Simulation summary

When a Bi monovacancy (V<sub>Bi</sub>) in Bi<sub>2</sub>MgO<sub>4</sub> (space group C2/m, no. 12) (in the growth that favours it most) is calculated with r2SCAN with HSE06 band edges, the formation energy in the +3 charge state with the Fermi level at the valence band maximum is 2.27 eV, the formation energy in the +2 charge state with the Fermi level at the valence band maximum is 2.35 eV, the formation energy in the +1 charge state with the Fermi level at the valence band maximum is 2.97 eV, the formation energy in the 0 charge state with the Fermi level at the valence band maximum is 3.81 eV, the formation energy in the -1 charge state with the Fermi level at the valence band maximum is 4.74 eV and the formation energy in the -2 charge state with the Fermi level at the valence band maximum is 5.82 eV.
We ran r2SCAN with HSE06 band edges on a Zr atom occupying a Ho lattice site (Zr<sub>Ho</sub>) in huntite-type HoAl<sub>3</sub>(BO<sub>3</sub>)<sub>4</sub> (in the growth that favours it most) and found that its formation energy in the +1 charge state with the Fermi level at the valence band maximum is -3.30 eV, its formation energy in the 0 charge state with the Fermi level at the valence band maximum is 1.42 eV, its formation energy in the -1 charge state with the Fermi level at the valence band maximum is 7.67 eV, its formation energy in the -2 charge state with the Fermi level at the valence band maximum is 14.44 eV and its formation energy in the -3 charge state with the Fermi level at the valence band maximum is 21.80 eV.